DFT results

DFT-r2SCAN predicts that cubic PdGaAl in F-43m has a plasma energy ħω_p of 8.74 eV, a Fermi velocity vF (rms) of 11.9 ×10⁵ m/s and a ρ0 × λ of 7.81 ×10⁻¹⁶ Ω m².

DFT-r2SCAN predicts that orthorhombic Ba3Zn2In3 in Cmcm has a plasma energy ħω_p of 2.49 eV, a Fermi velocity vF (rms) of 3.81 ×10⁵ m/s, a ρ0 × λ of 33.4 ×10⁻¹⁶ Ω m², a plasma frequency along the direction where it is lowest of 1.91 eV, a highest plasma frequency ωp in any direction of 3.29 eV and a ρ0λ along the best axis of 20.2 ×10⁻¹⁶ Ω m².

DFT-r2SCAN gives monoclinic La2AuGe3 in C2/m a plasma energy ħω_p of 2.58 eV, a Fermi velocity vF (rms) of 3.47 ×10⁵ m/s, a ρ0 × λ of 27.7 ×10⁻¹⁶ Ω m², a plasma frequency along the direction where it is lowest of 2.27 eV, a highest plasma frequency ωp in any direction of 2.92 eV and a ρ0λ along the best axis of 22.1 ×10⁻¹⁶ Ω m².

DFT-r2SCAN gives orthorhombic Sc4InGa3 in Pmm2 a plasma energy ħω_p of 3.26 eV, a Fermi velocity vF (rms) of 3.45 ×10⁵ m/s, a ρ0 × λ of 17.3 ×10⁻¹⁶ Ω m², a plasma frequency along the direction where it is lowest of 2.52 eV, a highest plasma frequency ωp in any direction of 3.66 eV and a ρ0λ along the best axis of 13.1 ×10⁻¹⁶ Ω m².

DFT-r2SCAN predicts that hexagonal LaNiSb in P63mc has a plasma energy ħω_p of 2.19 eV, a Fermi velocity vF (rms) of 3.74 ×10⁵ m/s, a ρ0 × λ of 41.2 ×10⁻¹⁶ Ω m², a plasma frequency along the direction where it is lowest of 1.32 eV, a highest plasma frequency ωp in any direction of 2.51 eV and a ρ0λ along the best axis of 32.5 ×10⁻¹⁶ Ω m².

DFT-r2SCAN predicts that rhombohedral Sr3MgPd8 in R3m has a plasma energy ħω_p of 3.25 eV, a Fermi velocity vF (rms) of 3.65 ×10⁵ m/s, a ρ0 × λ of 18.0 ×10⁻¹⁶ Ω m², a plasma frequency along the direction where it is lowest of 3.19 eV, a highest plasma frequency ωp in any direction of 3.28 eV and a ρ0λ along the best axis of 17.6 ×10⁻¹⁶ Ω m².

DFT-r2SCAN gives monoclinic LaMg9Rh3 in C2/m a plasma energy ħω_p of 3.20 eV, a Fermi velocity vF (rms) of 3.38 ×10⁵ m/s, a ρ0 × λ of 17.9 ×10⁻¹⁶ Ω m², a plasma frequency along the direction where it is lowest of 2.64 eV, a highest plasma frequency ωp in any direction of 3.46 eV and a ρ0λ along the best axis of 15.4 ×10⁻¹⁶ Ω m².

DFT-r2SCAN predicts that Ba3Cu2Zn4 in P-6m2 has a plasma energy ħω_p of 3.73 eV, a Fermi velocity vF (rms) of 5.17 ×10⁵ m/s, a ρ0 × λ of 20.4 ×10⁻¹⁶ Ω m², a plasma frequency along the direction where it is lowest of 2.84 eV, a highest plasma frequency ωp in any direction of 4.11 eV and a ρ0λ along the best axis of 17.1 ×10⁻¹⁶ Ω m².